Computed values

- silver gallium aluminum selenide (Ag₂GaAlSe₄) (space group I4̄): r²SCAN Fröhlich coupling constant αh 0.68, Frohlich parameter (electron) 0.33
- Mg2CdS3 (space group Fdd2): r²SCAN Fröhlich coupling constant αh 2.1, Frohlich parameter (electron) 0.86